r2SCAN+rVV10 run on 2H-vanadium(IV) telluride (P6₃/mmc) finished: V-site V_zz = -5.82 ×10²¹ V/m², EFG asymmetry (V) = 0.00, size of the V NMR quadrupolar coupling C_Q = 7.32 MHz, highest NQR transition frequency for V = 1.57 MHz, Te-site V_zz = -8.58 ×10²¹ V/m², EFG asymmetry (Te) = 0.00